Simulation summary

formula; symmetry; case; functional; remark; solution energy referenced to the solute's elemental chemical potential [eV]
L12 YTl3; -; Sn in dilute solid solution; r²SCAN; "it replaces Tl; with a chemical potential of -0.07 eV for the replaced atom"; -0.31
ThSi2-type yttrium disilicide; I41/amd; Ba in dilute solid solution; r²SCAN; "it replaces Y; with a chemical potential of -1.93 eV for the replaced atom"; -0.63
epsilon-hafnium dihydride; -; Ir in dilute solid solution; r²SCAN; "it replaces Hf; with a chemical potential of -0.38 eV for the replaced atom"; 2.43
type-I clathrate Ba4Si23; -; Ga in dilute solid solution; r²SCAN; "it replaces Si; with a chemical potential of 0.0 eV for the replaced atom"; -0.84
alpha-pentatantalum trisilicide; I4/mcm; Sc in dilute solid solution; r²SCAN; "it replaces Ta; with a chemical potential of -0.94 eV for the replaced atom"; -1.25
L12 scandium trialuminide; -; Ru in dilute solid solution; r²SCAN; "it replaces Al; with a chemical potential of -0.33 eV for the replaced atom"; -0.86
HfNi4P2; P42/mnm; Si in dilute solid solution; r²SCAN; "it replaces P; with a chemical potential of -1.81 eV for the replaced atom"; -1.28
titanium aluminum carbide 312; P63/mmc; dilute O_C; r²SCAN; with a chemical potential of -1.88 eV for the replaced atom; -5.78
distrontium iridium tetroxide; I41/acd; dilute B_O; r²SCAN; with a chemical potential of -1.63 eV for the replaced atom; 0.73
iridium dioxide; P42/mnm; P in dilute solid solution; r²SCAN; "it replaces Ir; with a chemical potential of -0.65 eV for the replaced atom"; -2.39
kagome Fe3Sn2; R-3m; La in dilute solid solution; r²SCAN; "it replaces Sn; with a chemical potential of 0.0 eV for the replaced atom"; -0.22
Mo6SbS8; R-3; Pd in dilute solid solution; r²SCAN; "it replaces Sb; with a chemical potential of -0.11 eV for the replaced atom"; -0.46
zirconium silicon selenide; P4/nmm; P in dilute solid solution; r²SCAN; "it replaces Si; with a chemical potential of -0.46 eV for the replaced atom"; -0.80
CuAu-I-type platinum manganese; -; P in dilute solid solution; r²SCAN; "it replaces Mn; with a chemical potential of -1.23 eV for the replaced atom"; 1.20
AlB2-type titanium diboride; P6/mmm; Si in dilute solid solution; r²SCAN; "it replaces B; with a chemical potential of -1.55 eV for the replaced atom"; 1.61
MgPd2Sb; Fm-3m; Si in dilute solid solution; r²SCAN; "it replaces Sb; with a chemical potential of -0.37 eV for the replaced atom"; -0.66